Computed values

crystal; symmetry; system; method; remark; result
RbGaHf2O6; P4/mmm; +4.5% biaxial strain in the (110) plane; DFT-r2SCAN; doubtful; directionally averaged hole effective mass (harmonic mean) 1.993 mₑ
tetragonal MgSn5O6; P4mm; -2% biaxial strain in the (001) plane; r2SCAN+D3(BJ); doubtful: the gap is so narrow that the bands may be inverted; directionally averaged hole effective mass (harmonic mean) 1.107 mₑ
Cs3NaSe4; Immm; on the lattice of Cs3NaTe4; PBEsol+D3(BJ); -; directionally averaged hole effective mass (harmonic mean) 1.415 mₑ
Hf3ZrO8; I-42m; +2% biaxial strain in the (001) plane, other dimensions held; DFT-r2SCAN; doubtful; directionally averaged hole effective mass (harmonic mean) 1.476 mₑ
Ti2RuNiBi2; I-42d; +1.6% biaxial strain in the (001) plane; DFT-r2SCAN; -; "directionally averaged hole effective mass (harmonic mean) 0.637 mₑ; strain energy per atom 6.628 meV atom⁻¹; avg. in-plane stress (+ = tension) 3.374 GPa"
orthorhombic AtBr2Cl; Cmc21; -; DFT (LDA); doubtful: it relaxed to a cell whose proportions differ from the given one's by over 8%; directionally averaged hole effective mass (harmonic mean) 1.169 mₑ
orthorhombic InGaS2Se; Cmc21; -; DFT (LDA); -; directionally averaged hole effective mass (harmonic mean) 0.867 mₑ
monoclinic Li5HF4; C2/m; -; DFT-r2SCAN; doubtful; directionally averaged hole effective mass (harmonic mean) 2.554 mₑ